Simulation summary

| Formula | experimental value | Functional | Remark | Result |
|---|---|---|---|---|
| barium disilicate (100) deposited on tellurium dioxide (100) | - | r2SCAN+rVV10 | - | W$_{sep}$ 1.11 J/m²; shortest interfacial contact distance 2.32 Å; interface dipole -1.18 eV |
| YZn(100) deposited on CaO$_2$H$_2$(0001), coincidence cell 2 | - | r2SCAN+rVV10 | this method failed a lab check: work of separation | W$_{sep}$ 0.805 J/m² |
| cobalt aluminide (100) deposited on zinc aluminum telluride (100) | - | r2SCAN+rVV10 | this method failed a lab check: work of separation | W$_{sep}$ 2.71 J/m² |
| hexagonal silicon nitride (10$\bar{1}$0) deposited on arsenic telluride (001) | - | r2SCAN+rVV10 | - | W$_{sep}$ 1.12 J/m²; shortest interfacial contact distance 1.91 Å; interface dipole 1.35 eV |
| Im-3m Ta(110) on Fm-3m ZrO2(111) | - | r2SCAN+rVV10 | this method failed a lab check: work of separation | W$_{sep}$ 2.30 J/m² |
| Fm-3m TiC(100) on Im-3m Fe(110), fit 2 | - | r2SCAN+rVV10 | - | W$_{sep}$ 3.60 J/m²; shortest interfacial contact distance 1.97 Å; work function difference (TiC minus Fe) -0.408 eV |
| yttrium orthoaluminate (100)–molybdenum(110) interface | - | r2SCAN+rVV10 | this method failed a lab check: a work of adhesion's change between two substrates | W$_{sep}$ 1.80 J/m²; interfacial work of adhesion (bounded above by 2γ of the metal) 1.80 J/m²; wetting angle 118 deg |
| orthorhombic bismuth vanadate (010) deposited on lutetium oxide (100) | - | r2SCAN+rVV10 | - | W$_{sep}$ 1.44 J/m²; shortest interfacial contact distance 1.94 Å; interface dipole 0.22 eV |
| boron arsenide (111)A deposited on hafnium silicate (100), coincidence cell 2 | - | r2SCAN+rVV10 | - | W$_{sep}$ 1.50 J/m²; shortest interfacial contact distance 1.48 Å; interface dipole 0.239 eV |
| LiGa(110) deposited on zinc tin antimonide (100), coincidence cell 2 | - | r2SCAN+rVV10 | this method failed a lab check: work of separation | W$_{sep}$ 1.01 J/m² |
| Al-ended vanadium aluminum carbide (0001)–copper(001) interface | - | r2SCAN+rVV10 | - | W$_{sep}$ 3.70 J/m²; interfacial work of adhesion (bounded above by 2γ of the metal) 3.70 J/m²; wetting angle 34 deg; vertical distance across the interface 1.98 Å |
| neodymium oxide (0001) deposited on molybdenum diselenide (0001) | - | r2SCAN+rVV10 | - | W$_{sep}$ 0.37 J/m²; shortest interfacial contact distance 3.11 Å; interface dipole 0.02 eV |
| Pnma SrHfO3(010) on I4/mmm Ba2SnO4(001) | - | r2SCAN+rVV10 | - | W$_{sep}$ 2.72 J/m²; shortest interfacial contact distance 2.10 Å; interface dipole 1.82 eV |
| indium(110) deposited on ruthenium diboride (110) | - | r2SCAN+rVV10 | - | W$_{sep}$ 1.87 J/m²; shortest interfacial contact distance 2.35 Å; work function difference (In minus RuB$_2$) -1.29 eV |
| silicon disulfide (010) deposited on indium phosphide (110) | - | r2SCAN+rVV10 | - | W$_{sep}$ 0.170 J/m²; shortest interfacial contact distance 3.27 Å; interface dipole -0.263 eV |
| Ag(001) on Ta-ended TaN(0001) (tungsten carbide structure) | - | r2SCAN+rVV10 | - | W$_{sep}$ 3.47 J/m²; interfacial work of adhesion (bounded above by 2γ of the metal) 2.59 J/m²; wetting angle 0 deg; vertical distance across the interface 2.33 Å |
| Mg$_2$NF(001) deposited on DyNiSb(100) | - | r2SCAN+rVV10 | - | W$_{sep}$ 1.06 J/m²; shortest interfacial contact distance 1.95 Å; interface dipole -1.47 eV |
| potassium(111) deposited on vanadium aluminum carbide (0001) | - | r2SCAN+rVV10 | - | W$_{sep}$ 1.10 J/m²; shortest interfacial contact distance 3.01 Å; work function difference (K minus V$_2$AlC) -2.62 eV |
| dimolybdenum carbide (101)–palladium(001) interface | - | r2SCAN+rVV10 | - | W$_{sep}$ 4.05 J/m²; interfacial work of adhesion (bounded above by 2γ of the metal) 4.05 J/m²; vertical distance across the interface 1.75 Å |
| P63mc CuI(11-20) on P42/nmc ZrO2(001) | - | r2SCAN+rVV10 | - | W$_{sep}$ 0.31 J/m²; shortest interfacial contact distance 1.96 Å; interface dipole 0.05 eV |
| Mo$_3$Te$_4$(10$\bar{1}$1) deposited on titanium monosilicide (210) | - | r2SCAN+rVV10 | - | W$_{sep}$ 1.27 J/m²; shortest interfacial contact distance 2.59 Å; work function difference (Mo$_3$Te$_4$ minus TiSi) 0.48 eV |
| I-4 InPS4(100) on P-4m2 CdZnTe2(001) [zincblende (100)] | - | r2SCAN+rVV10 | - | W$_{sep}$ 0.15 J/m²; shortest interfacial contact distance 2.46 Å; interface dipole -0.49 eV |
| Ta$_4$N$_5$(001) deposited on potassium chloride (100) | - | r2SCAN+rVV10 | this method failed a lab check: work of separation | W$_{sep}$ 0.552 J/m² |
| Im-3m Mo(110) on Fd-3m LaPt2(110) | - | r2SCAN+rVV10 | - | W$_{sep}$ 3.68 J/m²; shortest interfacial contact distance 2.49 Å; work function difference (Mo minus LaPt$_2$) 1.25 eV |
| cadmium tin phosphide (100) deposited on BaCu$_2$O$_2$(001) | - | r2SCAN+rVV10 | - | W$_{sep}$ 1.05 J/m²; shortest interfacial contact distance 1.60 Å; interface dipole 1.65 eV |
| Co(0001) on C(0001) (graphite structure) | Co on C (graphite): work of adhesion 3.2 J/m² (1773 K, liquid metal, contact angle) | r2SCAN+rVV10 | this method failed its lab check | W$_{sep}$ 0.50 J/m²; interfacial work of adhesion (bounded above by 2γ of the metal) 0.50 J/m²; wetting angle 144 deg |
| magnesium(0001) deposited on gold(I) iodide (001) | - | r2SCAN+rVV10 | this method failed a lab check: work of separation | W$_{sep}$ 0.26 J/m² |
| Pm-3m ScAl3(111) on P-3m1 HfS2(0001) | - | r2SCAN+rVV10 | this method failed a lab check: work of separation | W$_{sep}$ 0.66 J/m² |
| two-layer SrHI | - | r2SCAN+rVV10 | - | work of separation W$_{sep}$ 0.250 J/m²; interlayer shear force constant per unit area 24.5 GPa/nm; interlayer distance between facing atomic planes 2.90 Å |
| gallium(111) deposited on LiPd(10$\bar{1}$1) | - | r2SCAN+rVV10 | - | W$_{sep}$ 2.23 J/m²; shortest interfacial contact distance 2.45 Å; work function difference (Ga minus LiPd) 0.59 eV |
| Pm-3m ScAl3(100) on Fm-3m Mg2Sn(111) | - | r2SCAN+rVV10 | this method failed a lab check: work of separation | W$_{sep}$ 1.30 J/m² |
| Ti$_3$O(0001) deposited on potassium(110) | - | r2SCAN+rVV10 | - | W$_{sep}$ 1.00 J/m²; shortest interfacial contact distance 3.36 Å; work function difference (Ti$_3$O minus K) 2.11 eV |